rhombohedral Ga4NAs3 (#160); MACE-MPA-0 (machine-learned potential); unit cell volume (hexagonal axes) 496.3 Å³; number of atoms in the cell 24
2H delafossite AuAlO2; r2SCAN; unit cell volume (Z = 2) 89.04 Å³; volume per atom 11.13 Å³
hexagonal ZrS2 (zirconium(IV) sulfide) (#194); PBE+D3(BJ); unit cell volume 129.6 Å³; number of formula units Z 2
hexagonal Li2Pd (#191); r2SCAN; unit cell volume (Z = 1) 41.46 Å³